Computed values

When AgTaCu2 (space group No. 187) is calculated with EAM (force field), the unit-cell volume (4 atoms) is 59.67 Å³.
When cubic BaSnO3 is calculated with AM05, the unit cell volume (Z = 1) is 71.94 Å³ and the volume per atom is 14.39 Å³.
We ran PET-OMAD-S (machine-learned potential) on Ti2Nb2Si3Ge (space group Pmm2) (remark: doubtful: this method may have relaxed the cell to another structure than the given one) and found that its volume of the unit cell (8 atoms) is 123.7 Å³.
When Rb2ZnGeTe4 (space group No. 121) is calculated with TM, the unit-cell volume is 524.4 Å³ and the number of formula units Z is 2.
When Cr2Ir3Zn (space group No. 123) is calculated with GGA-PBEsol, the unit cell volume (6 atoms) is 78.15 Å³.
When Rb2PdI2Br4 (space group No. 139) is calculated with r2SCAN+rVV10, the unit-cell volume is 601.2 Å³, the number of atoms in the cell is 18 and the volume per atom is 33.40 Å³.
When Hf3N4 (space group No. 63) is calculated with r²SCAN, the unit cell volume is 332.4 Å³, the number of formula units Z is 4 and the volume per atom is 11.87 Å³.
When AgScS2 (space group No. 122) is calculated with GGA-PBEsol, the unit cell volume (Z = 4) is 371.7 Å³.